crystal, symmetry, case, theory, surface energy [J/m²]
AlTi2O5, No. 36, (023) slab, DFT-r2SCAN, 0.92
C15 HfCo2, -, (210) slab, DFT-r2SCAN, 2.63